{"formula": "VFe4AlSi2", "sg": "R3m, no. 160", "case": "ordered, space group R3m, 25% unlike pairs", "xc": "r2SCAN meta-GGA", "density [g/cm³]": 6.920, "mean distance to the nearest neighbour [Å]": 2.356, "lattice constant a [Å]": 3.925, "lattice constant c [Å]": 38.58}